First-principles data

compound & space group & case & functional & remark & result & expt. \\
\hline
ordered Hf₀.₅Ti₀.₅O₂ & I-4m2, no. 119 & +2.4% biaxial strain in the (001) plane & HSEsol & - & calculated E_gap 3.53 eV & Hf0.5Ti0.5O2 (orthorhombic, Pbcn): optical gap = 3.42 eV (film, annealed, indirect allowed transition, XPS Hf:Ti 0.38:0.62, optical absorption) \\
LiBiO3 & R-3c & at 7.5 GPa & revTPSS & doubtful & hole effective mass (harmonic mean over directions) 2.414 m0 & - \\